SrLa8Ir5 (C2/m) / r²SCAN / modulus of elasticity in shear: 15.1 GPa / elastic modulus (E): 40.2 GPa / Poisson's ratio σ: 0.33 / calculated density: 7.58 g/cm^3 / modulus of hydrostatic compression: 38.9 GPa / universal elastic anisotropy (AU): 0.36
dhcp Pd / r²SCAN / modulus of elasticity in shear: 56.3 GPa / elastic modulus (E): 153 GPa / Poisson's ratio σ: 0.36 / calculated density: 11.8 g/cm^3 / modulus of hydrostatic compression: 184 GPa / universal elastic anisotropy (AU): 0.36 [observed: Pd (Fm-3m): Young's modulus 117 GPa (cold worked), density 12.02 g/cm³ (at STP), bulk modulus 190 GPa (298 K); Pd (fcc, Fm-3m): shear modulus 43.5 GPa, Poisson's ratio 0.39]
Sr2Cu(OH)6 (P21/c, No. 14) / r²SCAN / modulus of elasticity in shear: 33.9 GPa / elastic modulus (E): 86.4 GPa / Poisson's ratio σ: 0.28 / calculated density: 3.98 g/cm^3 / modulus of hydrostatic compression: 62.9 GPa / universal elastic anisotropy (AU): 0.26
MgMnTi2O6 (R3) / r²SCAN+U / modulus of elasticity in shear: 83 GPa / elastic modulus (E): 215 GPa
intermetallic Sr2AgIn3 (Cm, No. 8) / r²SCAN / modulus of elasticity in shear: 24.1 GPa / elastic modulus (E): 60.7 GPa / Poisson's ratio σ: 0.26 / calculated density: 6.06 g/cm^3 / modulus of hydrostatic compression: 41.3 GPa / universal elastic anisotropy (AU): 0.27
Tl2TiO3 (thallium titanium oxide) (Pnma, No. 62) / r²SCAN / modulus of elasticity in shear: 14.8 GPa / elastic modulus (E): 37.2 GPa / Poisson's ratio σ: 0.26 / calculated density: 7.22 g/cm^3 / modulus of hydrostatic compression: 25.6 GPa / universal elastic anisotropy (AU): 0.32
Lu2Ta3ReRu9Sn5 (I-4m2) / r²SCAN / modulus of elasticity in shear: 118 GPa / elastic modulus (E): 299 GPa
intermetallic FeRu3 (Pm-3m, No. 221) / r²SCAN / modulus of elasticity in shear: 143 GPa / elastic modulus (E): 362 GPa
La3As2Cl (Immm, No. 71) / r²SCAN / modulus of elasticity in shear: 35 GPa / elastic modulus (E): 89 GPa
LaRh2O6 (lanthanum rhodium oxide) (P-31m, No. 162) / r²SCAN / modulus of elasticity in shear: 46.5 GPa / elastic modulus (E): 126 GPa / Poisson's ratio σ: 0.36 / calculated density: 6.10 g/cm^3 / modulus of hydrostatic compression: 144 GPa / universal elastic anisotropy (AU): 0.72
intermetallic Co7Pt (Fm-3m, No. 225) / r²SCAN / modulus of elasticity in shear: 100 GPa / elastic modulus (E): 259 GPa / Poisson's ratio σ: 0.29 / calculated density: 10.9 g/cm^3 / modulus of hydrostatic compression: 209 GPa / universal elastic anisotropy (AU): 1.2
Y2GaSe (yttrium gallium selenide) (Cmcm, No. 63) / r²SCAN / modulus of elasticity in shear: 51.0 GPa / elastic modulus (E): 126 GPa / Poisson's ratio σ: 0.23 / calculated density: 5.68 g/cm^3 / modulus of hydrostatic compression: 78.1 GPa / universal elastic anisotropy (AU): 0.68
Fe5Ni6Ge (iron nickel germanide) (Immm, No. 71) / r²SCAN / modulus of elasticity in shear: 79.1 GPa / elastic modulus (E): 208 GPa / Poisson's ratio σ: 0.31 / calculated density: 8.59 g/cm^3 / modulus of hydrostatic compression: 181 GPa / universal elastic anisotropy (AU): 1.1
Sr2MgBiSb (strontium magnesium bismuth antimonide) (Cmc21, No. 36) / r²SCAN+rVV10 / modulus of elasticity in shear: 20.1 GPa / elastic modulus (E): 50.0 GPa / Poisson's ratio σ: 0.24 / calculated density: 5.14 g/cm^3 / modulus of hydrostatic compression: 29.8 GPa / universal elastic anisotropy (AU): 1.3
Zr4InC2Se (P-6m2, No. 187) / r²SCAN / modulus of elasticity in shear: 99.4 GPa / elastic modulus (E): 241 GPa / Poisson's ratio σ: 0.21 / calculated density: 6.92 g/cm^3 / modulus of hydrostatic compression: 139 GPa / universal elastic anisotropy (AU): 0.01
NaLi8NSe3 (Pm-3m) / r²SCAN / modulus of elasticity in shear: 35 GPa / elastic modulus (E): 82 GPa
intermetallic Y5Bi3 (P63/mcm, No. 193) / r²SCAN+rVV10 / modulus of elasticity in shear: 36 GPa / elastic modulus (E): 91 GPa
intermetallic CaMg6Zn6 (P6/mmm, No. 191) / r²SCAN / modulus of elasticity in shear: 35.4 GPa / elastic modulus (E): 87.5 GPa / Poisson's ratio σ: 0.24 / calculated density: 3.97 g/cm^3 / modulus of hydrostatic compression: 55.0 GPa / universal elastic anisotropy (AU): 0.10
Ga4GeSb2Se (I-42m, No. 121) / r²SCAN / modulus of elasticity in shear: 34 GPa / elastic modulus (E): 85 GPa
Sb3Te2S (P-3m1, No. 164) / r²SCAN+rVV10 / modulus of elasticity in shear: 19.6 GPa / elastic modulus (E): 48.7 GPa / Poisson's ratio σ: 0.24 / calculated density: 5.96 g/cm^3 / modulus of hydrostatic compression: 25.9 GPa / universal elastic anisotropy (AU): 2.6
AlMoF6 (aluminum molybdenum fluoride) (P21/c, No. 14) / r²SCAN+U+rVV10 / modulus of elasticity in shear: 38 GPa / elastic modulus (E): 86 GPa
Ca4YTe5 (calcium yttrium telluride) (I4/mmm, No. 139) / r²SCAN+rVV10 / modulus of elasticity in shear: 29.4 GPa / elastic modulus (E): 72.8 GPa / Poisson's ratio σ: 0.24 / calculated density: 4.74 g/cm^3 / modulus of hydrostatic compression: 46.6 GPa / universal elastic anisotropy (AU): 1.0
CaC2O4 (Pmna, No. 53) / r²SCAN / modulus of elasticity in shear: 12.4 GPa / elastic modulus (E): 34.5 GPa / Poisson's ratio σ: 0.39 / calculated density: 1.95 g/cm^3 / modulus of hydrostatic compression: 51.2 GPa / universal elastic anisotropy (AU): 33
2H-CuScO2 (P63/mmc, No. 194) / r²SCAN / modulus of elasticity in shear: 49 GPa / elastic modulus (E): 133 GPa